Simulation summary

Pd3Ge (space group Pm-3m) by r²SCAN → unit cell volume (Z = 1) 59.12 Å³
WSiC2 (space group P63mc) by SevenNet-l3i5 (machine-learned potential) → unit-cell volume (8 atoms) 93.02 Å³
RhSn4 (space group Ccce) by PET-OMAD-S (machine-learned potential) → cell volume V 452.5 Å³, number of atoms in the cell 20
AuPdAl4 (space group Cccm) by PET-OMat-S (machine-learned potential) → unit cell volume 408.6 Å³, number of atoms in the cell 24, volume per atom 17.02 Å³
Ba3Zr2SnO9 (space group Cmmm) by SevenNet-0 (machine-learned potential) → volume of the unit cell 454.9 Å³, number of atoms in the cell 30
VAu2 (space group C2/m) by PBEsol → unit cell volume (12 atoms) 188.0 Å³, volume per atom 15.67 Å³
Fe4Al3 (space group I4/mmm) by PBEsol → conventional cell volume (Z = 2) 170.0 Å³
Ti2TaSn2C2 (space group P-3m1) by r²SCAN → unit cell volume (7 atoms) 107.1 Å³
lithium cyanide (space group Pmmn) by vdW-DF-cx → conventional cell volume 70.57 Å³, number of formula units Z 2, volume per atom 11.76 Å³
Ba4PdBi (space group C2/c) by r²SCAN → conventional cell volume (Z = 4) 1141 Å³
NaCl-type lithium bromide by r2SCAN+rVV10 → volume of the conventional unit cell 161.0 Å³, number of formula units Z 4
PbHgSnS3 (space group P3m1) by PBEsol → unit cell volume 138.5 Å³, number of atoms in the cell 6, volume per atom 23.08 Å³
RbKAuAs (space group Ama2) by HSE06 → volume of the conventional unit cell 512.2 Å³, number of atoms in the cell 16
ScIn3O6 (space group R32) by PBEsol → cell volume V (hexagonal axes, 60 atoms) 750.2 Å³
potassium tetrafluorocuprate(II) (space group I4/mmm) by r²SCAN → unit cell volume 213.6 Å³, number of formula units Z 2
K4Mg2SnSi (space group Amm2) by LAK → volume of the unit cell 586.5 Å³, number of atoms in the cell 16